First-principles data

* orthorhombic LuInO3 [Pnma]: HSE06 hybrid DFT unit cell volume 252.7 Å³, number of formula units Z 4, volume per atom 12.64 Å³
* monoclinic Si(SO4)2 [C2/m]: r2SCAN+rVV10 unit cell volume 259.4 Å³, number of atoms in the cell 22, volume per atom 11.79 Å³
* tetragonal Zr3Sc3Ru2Rh4 [I4/mmm]: TM unit cell volume (Z = 2) 406.3 Å³
* cubic SrCu4Sn [F-43m]: r2SCAN meta-GGA unit cell volume 397.9 Å³, number of atoms in the cell 24
* trigonal TlPbYCl6 [P-31c]: r2SCAN+rVV10 unit cell volume (18 atoms) 583.0 Å³
* tetragonal CuFeBi [P4/nmm]: DFT-LDA unit cell volume 96.86 Å³, number of formula units Z 2
* rhombohedral Sb8Se3 [R-3m]: r2SCAN+rVV10 unit cell volume (hexagonal axes) 964.6 Å³, number of formula units Z 3
* monoclinic Tl3Cr2SbO6 [C2/m]: PBE+U unit cell volume (Z = 2) 390.5 Å³
* 1T'-TaTe2 [C2/m]: r2SCAN+rVV10 unit cell volume 480.6 Å³, number of formula units Z 6, volume per atom 26.70 Å³
* cubic Lu2Si2O7 [Fd-3m]: PET-MAD-S 1.6 (machine-learned potential) unit cell volume (88 atoms) 855.5 Å³
* trigonal Ge5Si7 [P3m1]: GFN1-xTB (tight binding) unit cell volume (12 atoms) 274.8 Å³
* YNiZn [Pnma]: r2SCAN meta-GGA unit cell volume 210.7 Å³, number of formula units Z 4, volume per atom 17.56 Å³
* Al4AsPSb2 [Pm]: PW91 unit cell volume (8 atoms) 206.1 Å³
* rhombohedral CePaC2 [R-3m]: HSE06 hybrid DFT unit cell volume (hexagonal axes) 212.4 Å³, number of formula units Z 3
* tetragonal In2Al3As5 [I-4m2]: OFR2 unit cell volume 494.5 Å³, number of formula units Z 2
* monoclinic TaCo3B2 [P2_1/m]: r2SCAN meta-GGA unit cell volume (Z = 2) 116.6 Å³